Calculated properties

Formula & Symmetry & System & Method & Remark & Surface energy [J/m²] \\
\hline
Ta4NbMo5 & P4/mmm & (110) surface, 9.0 Å film & r2SCAN+D3(BJ)-ATM+SOC & doubtful: it includes the strain energy of another functional's geometry & 3.11 \\
(010)-oriented HgZn$_{3}$S$_{4}$ surface & No. 31 & - & r2SCAN meta-GGA & - & 0.38 \\